rhombohedral Ga7NAs6 (R3, no. 146), same cell size and shape as Al7NAs6 / HSE06 hybrid DFT / calculated lowest direct bandgap 1.192 eV
hexagonal LaSH (P-6m2, no. 187), pressurized to 3 GPa / HSE06 hybrid DFT / volume 18 Å³/atom
orthorhombic W3CrB3 (Cmcm, no. 63) / r2SCAN meta-GGA / absorptive part of the interband relative permittivity at 0.5 eV 98 / absorptive part of the interband relative permittivity at 0.75 eV 83 / absorptive part of the interband relative permittivity at 1 eV 63 / absorptive part of the interband relative permittivity at 1.25 eV 46 / absorptive part of the interband relative permittivity at 1.5 eV 32 / absorptive part of the interband relative permittivity at 2 eV 19
YbCo2 (Fd-3m) / r2SCAN meta-GGA / C_abs/V of a small sphere in water (400–700 nm) 17 μm²/μm³ / C_abs/V of a small sphere in water (700–1350 nm) 3.6 μm²/μm³
monoclinic Na2MnSe3 (C2/m, no. 12) / r2SCAN meta-GGA / main component Vzz of the EFG tensor at Mn 0.70 ×10²¹ V/m² / Mn-site field-gradient asymmetry parameter 0.69 / modulus of the manganese nuclear quadrupole coupling e²Qq/h 5.60 MHz / frequency of the uppermost Mn NQR line 1.56 MHz
ZnInGaO4 (R3m) / r2SCAN meta-GGA / theoretical density 6.37 g/cm3 / energy relative to competing phases 23 meV/atom / atomisation energy per atom 4.43 eV atom⁻¹ [measured: ZnInGaO4 (amorphous): density 5.9 g/cm³ (film, X-ray reflectivity)]
trigonal SrZrTeO6 (P-31c, no. 163) / r2SCAN meta-GGA / bulk modulus divided by modulus of rigidity 2.13 / P-wave velocity VP 5.56 km/s / sound velocity vT (shear mode) 2.99 km/s / vm 3.34 km/s / Debye temperature θD 404 K / minimum phonon thermal conductivity 1.1 W/(m·K)
NiGeIrO6 (P-31c) / r²SCAN+U / main component Vzz of the EFG tensor at Ni -0.65 ×10²¹ V/m² / Ni-site field-gradient asymmetry parameter 0.40 / modulus of the nickel nuclear quadrupole coupling e²Qq/h 2.55 MHz / frequency of the uppermost Ni NQR line 1.31 MHz / main component Vzz of the EFG tensor at Ge 1.96 ×10²¹ V/m² / Ge-site field-gradient asymmetry parameter 0.44
ZnSb2F12 (P-1) / r²SCAN+rVV10 / vibrational contribution to the free energy at 50 K 57 meV/atom / vibrational contribution to the free energy at 100 K 54 meV/atom / vibrational contribution to the free energy at 200 K 42 meV/atom / vibrational contribution to the free energy at 298 K 21 meV/atom / vibrational contribution to the free energy at 600 K -81 meV/atom / vibrational contribution to the free energy at 1000 K -273 meV/atom
bixbyite In2O3 (Ia-3), F on O's site next to a vacancy of O / PBE0 / Eb (F_O (q = +1) + Vac_O (q = +2) ⇌ (F_O–Vac_O) (q = +3), isolated defects minus complex) -0.66 eV / Eb (F_O (q = +1) + Vac_O (q = +1) ⇌ (F_O–Vac_O) (q = +2), isolated defects minus complex) -0.29 eV
RuSiO5 (C2/m) / r²SCAN+rVV10 / enthalpy of formation -1.8 eV atom⁻¹
BaAg2SnSe2Te2 (Fmm2) / HSE12s / calculated energy gap 0.9 eV
trigonal CsNaRuF6 (P312, no. 149) / r2SCAN meta-GGA / magnetization M 0.2 μB/atom
tetragonal ZrNi15Zn4 (P4/mmm, no. 123) / r2SCAN meta-GGA / number of electrons in occupied 4d states per Zr atom 3.3 / zirconium 4d band centre (filled states only, Fermi level at zero) -3.09 eV / number of electrons in occupied 3d states per Ni atom 8.9 / nickel 3d band centre (filled states only, Fermi level at zero) -1.88 eV / number of electrons in occupied 3d states per Zn atom 10 / zinc 3d band centre (filled states only, Fermi level at zero) -7.22 eV
tetragonal TaPd5Al (P4/mmm, no. 123) / r2SCAN meta-GGA / main component Vzz of the EFG tensor at Ta 3.21 ×10²¹ V/m² / Ta-site field-gradient asymmetry parameter 0.00 / modulus of the tantalum nuclear quadrupole coupling e²Qq/h 246 MHz / frequency of the uppermost Ta NQR line 52.7 MHz / main component Vzz of the EFG tensor at Al -0.22 ×10²¹ V/m² / Al-site field-gradient asymmetry parameter 0.00
ML ZrS2 contacted by Mo(110) / r²SCAN+rVV10 with HSE06 band edges (remark: the sheet didn't stay whole; this method failed a lab check: a barrier's change between two contacts, against spectra) / n-type SBH 0.642 eV / p-type SBH 1.344 eV